| Compound | Space group | System | Functional | Result |
|---|---|---|---|---|
| Y2SbTe | P4/mmm | - | r2SCAN | basal-plane ρλ 19.74 10⁻¹⁶ Ω m²; c-axis resistivity–mean free path product 20.43 10⁻¹⁶ Ω m² |
| tetragonal Hf₃ZrPd₂ | P4mm | - | PBEsol | basal-plane ρλ 11.87 10⁻¹⁶ Ω m²; c-axis resistivity–mean free path product 15.19 10⁻¹⁶ Ω m²; ν_VRH 0.317; longitudinal wave velocity of the polycrystalline aggregate 4.291 km s⁻¹; polycrystalline shear wave velocity 2.221 km s⁻¹; elastic Debye temperature θ_D 277.6 K |
| tetragonal ScHfAu₂ | I4/mmm | on the lattice of ScHfIr2 | r2SCAN | basal-plane ρλ 7.482 10⁻¹⁶ Ω m²; c-axis resistivity–mean free path product 9.192 10⁻¹⁶ Ω m² |
| tetragonal MgPdZn₂ | P4/mmm | - | vdW-DF2 | basal-plane ρλ 7.698 10⁻¹⁶ Ω m²; c-axis resistivity–mean free path product 9.889 10⁻¹⁶ Ω m² |
| tetragonal BaLaRu₂Ge₂ | P4mm | - | PBEsol | basal-plane ρλ 26.58 10⁻¹⁶ Ω m²; c-axis resistivity–mean free path product 18.20 10⁻¹⁶ Ω m²; ν_VRH 0.241; longitudinal wave velocity of the polycrystalline aggregate 3.385 km s⁻¹; polycrystalline shear wave velocity 1.977 km s⁻¹; elastic Debye temperature θ_D 227.6 K |
| hexagonal zirconium monoarsenide | P6₃mc | - | PBEsol | basal-plane ρλ 10.39 10⁻¹⁶ Ω m²; c-axis resistivity–mean free path product 10.71 10⁻¹⁶ Ω m²; total energy with respect to the P63/mmc structure 882.0 meV per atom |
| tetragonal Pd₂Ge | I4/mmm | - | r2SCAN | basal-plane ρλ 16.11 10⁻¹⁶ Ω m²; c-axis resistivity–mean free path product 7.001 10⁻¹⁶ Ω m²; total energy with respect to the P6̄2m structure 81.08 meV per atom |
| hexagonal PdSn | P6₃/mmc | - | r2SCAN | basal-plane ρλ 8.292 10⁻¹⁶ Ω m²; c-axis resistivity–mean free path product 13.46 10⁻¹⁶ Ω m² |